Calculated properties

When LiBiO2 in P4/nmm is calculated with DD-RSH-CAM, the photon energy at which the absorption coefficient reaches 10 μm⁻¹ is 2.006 eV, the spectral reflectance at 589 nm is 26.90 %, the refractive index at a wavelength of 589 nm is 2.923, the optical constant k at λ = 589 nm is 0.778, the refractive index at a wavelength of 193 nm is 1.978 and the optical constant k at λ = 193 nm is 1.306.
We ran HSE on CaNiF6 in R-3 and found that its photon energy at which the absorption coefficient reaches 10 μm⁻¹ is 4.567 eV, its optical constant k at λ = 589 nm is 0.000, its refractive index at a wavelength of 193 nm is 2.033 and its optical constant k at λ = 193 nm is 0.002.